Nb2GaC in R3m, No. 160 by r²SCAN → root mean square Fermi speed 0.53 ×10⁶ m/s, coupling weighted logarithmic mean phonon energy 23 meV, coupling weighted root mean square phonon energy 34 meV, lambda times mean square phonon energy 500 meV², phonon energy below which half of lambda lies 23 meV, highest phonon energy 80 meV